DFT results

When Na2GaPuBr6 (R3) is calculated with r²SCAN+U, the local magnetic moment on Pu is 4.81 μB.
We ran r2SCAN on HfNi4Pt (F-43m, cubic) and found that its local magnetic moment on Hf is -0.08 μB, its local magnetic moment on Ni is 0.36 μB and its local magnetic moment on Pt is 0.11 μB.